Simulation summary

We ran r2SCAN on tetragonal CuPtPd<sub>2</sub> (P4<sub>2</sub>/mmc) and found that its cell volume is 228.5 Å³, its number of atoms in the cell is 16 and its volume per atom is 14.28 Å³.
When trigonal Ga<sub>2</sub>SSe<sub>2</sub> (P-3m1) is calculated with r2SCAN+D3(BJ), the cell volume (Z = 1) is 105.5 Å³.
We ran EAM (force field) on Pd (Fm-3m) and found that its cell volume (4 atoms) is 58.88 Å³.
We ran r2SCAN+rVV10 on FePt3 (R-3m) and found that its cell volume (hexagonal axes, Z = 3) is 174.1 Å³.
We ran PET-OMat-S (machine-learned potential) on cubic Ni<sub>6</sub>PtCo (Fm-3m) and found that its cell volume (32 atoms) is 368.4 Å³.
When hexagonal strontium hexaferrite (P6<sub>3</sub>/mmc) is calculated with PBE+U, the cell volume (Z = 2) is 716.2 Å³.
When monoclinic Ca<sub>5</sub>SrSb<sub>4</sub> (C2/m) is calculated with r2SCAN+rVV10, the cell volume is 689.0 Å³, the number of formula units Z is 2 and the volume per atom is 34.45 Å³.
When cubic Y<sub>3</sub>SiC (Pm-3m) is calculated with TM, the cell volume (5 atoms) is 108.4 Å³.
When SrCa2P2 (P-3m1) is calculated with LAK, the cell volume is 144.4 Å³, the number of formula units Z is 1 and the volume per atom is 28.89 Å³.
We ran r2SCAN on orthorhombic gadolinia (Pnma) and found that its cell volume (20 atoms) is 297.2 Å³.
We ran PET-MAD-S 1.6 (machine-learned potential) on triclinic Hg<sub>6</sub>S<sub>2</sub>Te<sub>3</sub>Se (P1) and found that its cell volume (Z = 1) is 373.9 Å³ and its volume per atom is 31.16 Å³.
We ran r2SCAN on Be4S3O (P-43m) and found that its cell volume is 97.94 Å³ and its number of atoms in the cell is 8.
When BaPbHfNbO6 (I-4m2) is calculated with r2SCAN, the cell volume (20 atoms) is 277.8 Å³.
We ran r2SCAN on TmMnGe (Pnma) and found that its cell volume (12 atoms) is 229.7 Å³.
When trigonal Hg<sub>6</sub>SSe<sub>2</sub>Te<sub>3</sub> (P3m1) is calculated with PET-OMat-S (machine-learned potential), the cell volume (Z = 1) is 398.4 Å³ and the volume per atom is 33.20 Å³.
We ran r2SCAN on orthorhombic Sc<sub>2</sub>TeSe<sub>2</sub> (Fddd) and found that its cell volume is 2112 Å³, its number of atoms in the cell is 80 and its volume per atom is 26.40 Å³.
When trigonal Ti<sub>3</sub>Rh<sub>2</sub>Ni (P-3m1) is calculated with r2SCAN, the cell volume (6 atoms) is 86.33 Å³.
We ran PBEsol on BaCaNH (P63mc) and found that its cell volume (8 atoms) is 149.8 Å³.
When monoclinic Ta<sub>2</sub>TiFeO<sub>8</sub> (P2) is calculated with PBE, the cell volume is 136.0 Å³ and the number of formula units Z is 1.
We ran SevenNet-0 (machine-learned potential) on tetragonal CuLa<sub>2</sub>LiO<sub>2</sub>S<sub>2</sub> (P-4m2) and found that its cell volume is 138.3 Å³ and its number of atoms in the cell is 8.
When monoclinic GaInMo<sub>2</sub>O<sub>8</sub> (C2) is calculated with MACE-MPA-0 (machine-learned potential), the cell volume is 285.3 Å³ and the number of atoms in the cell is 24.
We ran rVV10 on orthorhombic Sn<sub>2</sub>S<sub>3</sub>Te (Pmn2<sub>1</sub>) and found that its cell volume (12 atoms) is 319.4 Å³ and its volume per atom is 26.62 Å³.
When rhombohedral Pb<sub>3</sub>Zn<sub>2</sub>S<sub>3</sub>Se<sub>2</sub> (R-3m) is calculated with PBEsol, the cell volume (hexagonal axes) is 673.6 Å³, the number of formula units Z is 3 and the volume per atom is 22.45 Å³.
When hexagonal CrHf<sub>2</sub>N (P6<sub>3</sub>/mmc) is calculated with LDA (remark: not the ground state), the cell volume (8 atoms) is 112.2 Å³.